Computed values

Ta$_5$Ti$_6$NbAl$_{12}$ intermetallic [I4/mmm] / GGA-PBEsol / unit cell volume (Z = 2): 771.9 Å³
O$_2$Ti-II [Pbcn] / SCAN / volume of the unit cell (12 atoms): 122.6 Å³
SiW2AlC2 [P63/mmc] / GGA-PBEsol / cell volume V: 136.0 Å³ / number of atoms in the cell: 12 / volume per atom: 11.33 Å³
Ga2Cd2TlKRb4Se8 [P1] / HSE / volume of the unit cell (36 atoms): 1187 Å³ / volume per atom: 32.97 Å³
CuPt-ordered GaInSb$_2$ / CHGNet 0.3.0 (machine-learned potential) / unit cell volume (hexagonal axes): 397.4 Å³ / number of atoms in the cell: 12
O$_2$Po [Fm$\bar{3}$m] / r²SCAN / cell volume V (12 atoms): 162.1 Å³
CsRbSCl6 [P42/mmc] / GGA-PBEsol / unit-cell volume: 500.4 Å³ / number of formula units Z: 2
vanadium titanium niobium silicide VTi$_2$NbSi$_8$ [Amm2] / GGA-PBEsol / unit cell volume: 331.2 Å³ / number of formula units Z: 2